SCAN gives Ba2SrPbSe4 (P2/m) a unit cell volume (8 atoms) of 266.6 Å³.

r2SCAN+rVV10 predicts that C15H11NO2 (P21) has a unit cell volume (58 atoms) of 548.7 Å³.

GGA-PBEsol predicts that Al3BSb2As2 (Pmm2) has a unit cell volume of 186.4 Å³ and a number of formula units Z of 1.

DFT-LDA predicts that WSiC2 (P-4m2) has a unit cell volume (4 atoms) of 45.79 Å³ and a volume per atom of 11.45 Å³.

HSE06 hybrid DFT gives Ba3Hf2ZrO9 (P4/mmm) a unit cell volume of 219.3 Å³, a number of formula units Z of 1 and a volume per atom of 14.62 Å³.

r2SCAN+rVV10 gives BiCuTe2 (P3m1) a unit cell volume of 116.4 Å³, a number of atoms in the cell of 4 and a volume per atom of 29.11 Å³.

r2SCAN+U gives Ag2CrO4 (Fd-3m) a unit cell volume (Z = 8) of 726.9 Å³.

GGA-PBE predicts that Zn2SSe (P63mc) has a unit cell volume of 174.2 Å³ and a number of formula units Z of 2.

GGA-PBEsol predicts that galena (PbS) has a unit cell volume (8 atoms) of 205.7 Å³.

rev-vdW-DF2 predicts that GaS (R3m) has a unit cell volume (hexagonal axes) of 262.7 Å³ and a number of atoms in the cell of 12.

r2SCAN meta-GGA predicts that Li6Cd3In (P21/m) has a unit cell volume (Z = 2) of 361.2 Å³.

r2SCAN+U predicts that Li4Ti3O8 (C2) has a unit cell volume of 283.5 Å³ and a number of formula units Z of 2.

PET-OMat-S (machine-learned potential) predicts that wurtzite ZnS has a unit cell volume of 80.91 Å³ and a number of formula units Z of 2.

r2SCAN meta-GGA gives LaMn2NTe2 (Pmmn) a unit cell volume (Z = 2) of 301.3 Å³.

MACE-MPA-0+D3(BJ) (machine-learned potential) predicts that Se (P3121) (remark: doubtful: it relaxed to a cell whose proportions differ from the given one's by over 8%) has a unit cell volume of 86.15 Å³ and a number of atoms in the cell of 3.

r2SCAN+rVV10 predicts that ZrSe2S (P21/m) has a unit cell volume of 182.0 Å³, a number of formula units Z of 2 and a volume per atom of 22.75 Å³.

r2SCAN+rVV10 gives HgNb2S4 (R-3m) a unit cell volume (hexagonal axes) of 434.5 Å³ and a number of atoms in the cell of 21.

r2SCAN meta-GGA gives RbNbS2 (R3m) a unit cell volume (hexagonal axes) of 254.3 Å³, a number of formula units Z of 3 and a volume per atom of 21.19 Å³.

PET-OMat-S (machine-learned potential) predicts that LaRh2InSb (I4mm) has a unit cell volume of 224.8 Å³ and a number of formula units Z of 2.

r2SCAN meta-GGA predicts that Ti2W2CN (I-4m2) has a unit cell volume of 149.1 Å³ and a number of atoms in the cell of 12.

PBE+D3(BJ) predicts that W2Mo2S3Se5 (P3m1) has a unit cell volume of 226.0 Å³ and a number of formula units Z of 1.

r2SCAN+U predicts that LiCoSO3F3 (P-1) has a unit cell volume (18 atoms) of 253.1 Å³.

r2SCAN meta-GGA predicts that CaAu2Ge (Pnma) has a unit cell volume (Z = 4) of 322.9 Å³ and a volume per atom of 20.18 Å³.

r2SCAN meta-GGA gives Mg2Cu3Si (P63/mmc) a unit cell volume (12 atoms) of 167.2 Å³ and a volume per atom of 13.93 Å³.

r2SCAN meta-GGA gives LaLuCu2O4 (P-3m1) a unit cell volume of 131.0 Å³ and a number of formula units Z of 1.

r2SCAN meta-GGA predicts that Mn10Fe10B19 (P1) has a unit cell volume (39 atoms) of 325.6 Å³.

r2SCAN meta-GGA predicts that CeAl2Si2 (P-3m1) has a unit cell volume (Z = 1) of 106.2 Å³ and a volume per atom of 21.23 Å³.

r2SCAN meta-GGA predicts that LiSrH2Br (P4/nmm) has a unit cell volume of 190.6 Å³ and a number of atoms in the cell of 10.

r2SCAN meta-GGA gives Ag4CuTe3Se8 (C2/m) a unit cell volume of 744.6 Å³ and a number of formula units Z of 2.

AM05 gives PdAlO2 (P63/mmc) a unit cell volume of 82.49 Å³, a number of formula units Z of 2 and a volume per atom of 10.31 Å³.

r2SCAN meta-GGA gives ZrFeAl (Imma) a unit cell volume of 194.2 Å³ and a number of formula units Z of 4.

MACE-MPA-0 (machine-learned potential) gives CdPbSe2 (R-3m) a unit cell volume (hexagonal axes, 12 atoms) of 319.8 Å³.